Computed values

Formula & Symmetry & Theory & Mean atomic volume [Å^3/atom] \\
\hline
Mg$_{14}$FeBi intermetallic & P$\bar{6}$m2 & r²SCAN & 22 \\